Simulation summary

| Compound | Symmetry | Case | Functional | Remark | Result |
|---|---|---|---|---|---|
| CaF₂(111) [Fm3̄m] on top of SiO₂(110) [I4̄2d] | - | - | r2SCAN+rVV10 with HSE06 band edges | - | VBO (CaF₂ − SiO₂) -0.973 eV; CBO (CaF₂ − SiO₂) 0.692 eV |
| monoclinic AuCrO₄ | P2₁/m | - | r2SCAN+U | - | antiferromagnetic transition temperature 6.0 K; T_MFA 23 K; Weiss constant θ -17 K; total magnon bandwidth W_mag 69 meV; maximum magnon velocity 37 km/s |
| TaV3Mo4 | Pmmm | - | r²SCAN | metallic, and in good metals electrons carry most of the heat | electronic thermal conductivity from the Wiedemann–Franz law at 300 K 110 W m-1 K-1; Pugh ratio (K/G) 3.43; longitudinal wave velocity 5.73 km/s; transverse elastic wave velocity vt 2.63 km/s; average sound speed v_avg 2.96 km/s; TD 358 K; minimum lattice contribution to the thermal conductivity 1.0 W m-1 K-1 |
| orthorhombic PtSnTe | Pbca | - | r²SCAN | - | mass per unit volume 10.26 g cm⁻³; signed distance to the hull of all other phases (positive above) -97 meV atom⁻¹; crystal binding energy relative to isolated atoms 4.31 eV atom⁻¹; total DOS at the Fermi energy 0.06 per eV per atom |
| HfRuIrAl | F-43m | +2% uniaxial strain along [111], other dimensions held | r²SCAN | - | lowest zone-center optical phonon frequency (negative if imaginary) 163.5 cm-1 |
| monoclinic Ca₃Pd₇As₄ | C2/m | - | r²SCAN | - | optical dielectric constant (real part, 633 nm) 1.4; ε2 at 633 nm 14 |
| beta-Gd₂Mo₃O₁₂(101) slab | P4̄2₁m | outermost layer O, subsurface O and O | r²SCAN | - | computed surface band gap 3.67 eV |
| L11 PdAg | R-3m | - | r²SCAN | - | ρλ perpendicular to the c-axis 8.268 10⁻¹⁶ Ω m²; ρλ figure of merit for c-axis transport 13.53 10⁻¹⁶ Ω m² |
| Zr2AsTe | P63/mmc | - | r²SCAN | - | ωp 3.81 eV; root mean square (RMS) electron velocity on the Fermi surface 5.52 ×10⁵ m/s; ρ0λ product 19.0 ×10⁻¹⁶ Ω m²; minimum plasma frequency 2.62 eV; plasma frequency along the direction where it is highest 4.29 eV; resistivity scaling figure of merit ρλ for the best axis 15.3 ×10⁻¹⁶ Ω m² |
| trigonal TiRu₃Al₂ | P3̄m1 | - | r²SCAN | - | formation energy per atom -0.81 eV atom⁻¹ |
| monoclinic Mn₂Fe₂Ru | C2/m | - | r²SCAN | - | Vzz at the Ru nucleus 3.61 ×10²¹ V/m²; ruthenium electric field gradient (EFG) asymmetry parameter 0.43; modulus of the ruthenium nuclear quadrupole coupling e²Qq/h 40.2 MHz; highest zero-field quadrupole resonance frequency of the Ru nuclei 11.7 MHz |
| K2Sn(OH)6 | R-3 | holes | r2SCAN+SOC | The holes are so heavy that they may hop rather than move in bands, which the calculation assumes | 300 K Seebeck coefficient when doped to 1e+18 carriers per cubic centimeter 792 μV/K; 300 K Seebeck coefficient when doped to 1e+19 carriers per cubic centimeter 594 μV/K; 300 K Seebeck coefficient when doped to 1e+20 carriers per cubic centimeter 396 μV/K; 300 K Seebeck coefficient when doped to 1e+21 carriers per cubic centimeter 201 μV/K |
| AlN | - | v_Al-v_N associate | HSE06 | v_Al can rearrange into a lower defect | E_bind for EF at the VBM (positive means attraction) 1.47 eV; E_bind for EF at midgap (positive means attraction) 3.26 eV; E_bind for EF at the CBM (positive means attraction) 0.91 eV; E_bind for neutral defects (positive means attraction) 5.20 eV |
| LuRh₂(100) [Fd3̄m]/YB₂(101̄1) [P6/mmm] | - | - | r2SCAN+rVV10 | - | work of separation 3.65 J/m^2; minimum interfacial distance 1.99 angstrom; contact potential 1.15 eV |
| monoclinic Ca₄PrO(BO₃)₃ | Cm | - | r²SCAN | 4f levels left out | computed direct band gap deformation potential ∂Eg,dir/∂ln V -5.66 eV; incompressibility K 104 GPa |
| cubic Ca₂PtAu | Fm3̄m | - | r²SCAN | - | distance between the nearest calcium and gold atoms 3.06 angstrom; distance between the nearest calcium and platinum atoms 3.06 angstrom |
| tetragonal Ca₂ScPt₄Si₃ | P4̄m2 | - | r²SCAN | - | Im ε_inter at ħω = 0.5 eV 77; Im ε_inter at ħω = 0.75 eV 54; Im ε_inter at ħω = 1 eV 31; Im ε_inter at ħω = 1.25 eV 25; Im ε_inter at ħω = 1.5 eV 19; Im ε_inter at ħω = 2 eV 9.4 |
| hexagonal ScInSe₂ | P6₃/mmc | on the lattice of ScInS2 | HSE06 | doubtful | computed bandgap energy 0.21 eV |
| hexagonal Ho₅Zr₃Ni₁₆As₁₂ | P6̄2m | - | r²SCAN | - | number of 5d electrons per holmium atom in filled states 2.3; number of 4d electrons per zirconium atom in filled states 3.3; barycentre of the filled part of the Zr 4d band referenced to the Fermi energy -3.14 eV; number of 3d electrons per nickel atom in filled states 8.9; barycentre of the filled part of the Ni 3d band referenced to the Fermi energy -2.12 eV; number of 4s electrons per arsenic atom in filled states 1.5 |
| TaRu6In5 | Cmmm | - | r²SCAN | - | distance between the nearest tantalum and ruthenium atoms 2.71 angstrom; distance between the nearest ruthenium and indium atoms 2.74 angstrom |
| triclinic Rb(HNO₃)₂(NO₃) | P1 | - | r2SCAN+rVV10 | - | formation energy per atom -0.70 eV atom⁻¹ |
| tetragonal Y₃Ga₁₂Al | P4/mmm | - | r²SCAN | - | orbital-resolved DOS at EF for Y 4d (eV⁻¹ per Y atom) 0.38; orbital-resolved DOS at EF for Ga 4s (eV⁻¹ per Ga atom) 0.092; orbital-resolved DOS at EF for Ga 4p (eV⁻¹ per Ga atom) 0.22; orbital-resolved DOS at EF for Al 3p (eV⁻¹ per Al atom) 0.13 |
| triclinic Sc₁₂Ir₃Br₁₆ | P1̄ | - | r2SCAN+rVV10 | - | magnetic moment per atom 0.03 Bohr magnetons per atom |
| monoclinic TlNbOBr₄ | C2 | at 3 GPa | rVV10 | - | average volume per atom 25.0 Å^3/atom |